{"compound": "Au2Cu4Pd3", "space_group": "C2/m, No. 12", "method": "r2SCAN", "elastic constant (C11) [GPa]": 228, "elastic constant (C12) [GPa]": 154, "elastic constant (C13) [GPa]": 117, "elastic constant (C22) [GPa]": 221, "elastic constant (C23) [GPa]": 138, "elastic constant (C33) [GPa]": 256}
{"compound": "Ga3Sc4Sn", "space_group": "Imm2, No. 44", "method": "r2SCAN", "elastic constant (C11) [GPa]": 129, "elastic constant (C12) [GPa]": 59.2, "elastic constant (C13) [GPa]": 43.0, "elastic constant (C22) [GPa]": 137, "elastic constant (C23) [GPa]": 42.5, "elastic constant (C33) [GPa]": 177}
{"compound": "KEuCr2O8", "space_group": "C2/m", "method": "r2SCAN", "elastic constant (C44) [GPa]": 15.3, "elastic constant (C55) [GPa]": 9.3, "elastic constant (C66) [GPa]": 7.1, "elastic constant (C15) [GPa]": -5.8, "elastic constant (C25) [GPa]": -5.7, "elastic constant (C35) [GPa]": -2.2}
{"compound": "CaCo(AsO4)(OH)", "space_group": "P212121", "method": "r2SCAN+U", "elastic constant (C11) [GPa]": 165, "elastic constant (C12) [GPa]": 60.0, "elastic constant (C13) [GPa]": 66.4, "elastic constant (C22) [GPa]": 148, "elastic constant (C23) [GPa]": 62.2, "elastic constant (C33) [GPa]": 208}
{"compound": "Ir3Rh3Sc2", "space_group": "Pmmm, No. 47", "method": "r2SCAN", "elastic constant (C44) [GPa]": 149, "elastic constant (C55) [GPa]": 151, "elastic constant (C66) [GPa]": 154}
{"compound": "AgS7SnY3", "space_group": "P6_3, No. 173", "method": "r2SCAN", "elastic constant (C11) [GPa]": 89.2, "elastic constant (C12) [GPa]": 30.4, "elastic constant (C13) [GPa]": 50.5, "elastic constant (C33) [GPa]": 86.5, "elastic constant (C44) [GPa]": 29.1}
{"compound": "BaCaCu2Si2", "space_group": "P-3m1, No. 164", "method": "r2SCAN", "elastic constant (C11) [GPa]": 111, "elastic constant (C12) [GPa]": 58.0, "elastic constant (C13) [GPa]": 36.4, "elastic constant (C33) [GPa]": 83.4, "elastic constant (C44) [GPa]": 32.8, "elastic constant (C14) [GPa]": 3.6}
{"compound": "MoW2", "space_group": "Fmmm, No. 69", "method": "r2SCAN", "elastic constant (C44) [GPa]": 173, "elastic constant (C55) [GPa]": 136, "elastic constant (C66) [GPa]": 137}
{"compound": "MnO3Si", "space_group": "I4_1/a, No. 88", "method": "r2SCAN+U", "elastic constant (C11) [GPa]": 278, "elastic constant (C12) [GPa]": 119, "elastic constant (C13) [GPa]": 107, "elastic constant (C33) [GPa]": 282, "elastic constant (C44) [GPa]": 66.5, "elastic constant (C66) [GPa]": 74.4}
{"compound": "Ag4Ga2Zn5", "space_group": "P2/m, No. 10", "method": "r2SCAN", "elastic constant (C11) [GPa]": 160, "elastic constant (C12) [GPa]": 57.6, "elastic constant (C13) [GPa]": 75.5, "elastic constant (C22) [GPa]": 138, "elastic constant (C23) [GPa]": 57.0, "elastic constant (C33) [GPa]": 148}
{"compound": "Ba4Zn3F14", "space_group": "P-62m", "method": "r2SCAN", "elastic constant (C11) [GPa]": 106, "elastic constant (C12) [GPa]": 51.0, "elastic constant (C13) [GPa]": 54.8, "elastic constant (C33) [GPa]": 98.8, "elastic constant (C44) [GPa]": 28.7}
{"compound": "SbSe3Sn2Y6", "space_group": "C2/m, No. 12", "method": "r2SCAN+rVV10", "elastic constant (C44) [GPa]": 65.3, "elastic constant (C55) [GPa]": 33.5, "elastic constant (C66) [GPa]": 33.9, "elastic constant (C15) [GPa]": 14.5, "elastic constant (C25) [GPa]": -8.0, "elastic constant (C35) [GPa]": -7.8}